DFT results

formula, symmetry, system, method, remark, E_g (PBEsol) [eV]
TmPtGe2, Immm, compare: mixture, PBEsol, 4f levels left out, 0.00